Calculated properties

- MnNb₂Zr [P4/mmm, no. 123]: SevenNet-l3i5 (machine-learned potential) unit cell volume 71.71 Å³, number of formula units Z 1
- FeB-type LaSi: rev-vdW-DF2 conventional cell volume (Z = 4) 202.4 Å³
- GaCd₂LiTe₄ [I-42m, no. 121]: PBEsol+D3(BJ) cell volume V 484.9 Å³, number of atoms in the cell 16
- Ti3CrCuTe8 [R3m]: r²SCAN volume of the unit cell (hexagonal axes) 1054 Å³, number of atoms in the cell 39
- Ni₂BeO₄ [Fd-3m, no. 227]: PBE+U cell volume V (Z = 8) 492.8 Å³
- Ga₂InTeSe₂ [P3m1, no. 156]: rev-vdW-DF2 volume of the conventional unit cell (Z = 2) 341.0 Å³
- CuLaOS [P4/nmm, no. 129]: r²SCAN cell volume V 134.8 Å³, number of atoms in the cell 8
- Li2Mo2O5(SeO3)2 [Pmn21]: BLYP cell volume 2915 Å³, number of atoms in the cell 204